Crystal & Space group & Theory & Spin moment per V atom [μB] \\
\hline
rock-salt vanadium(II) oxide & Fm3̄m, cubic & DFT (PBEsol) & 1.51 \\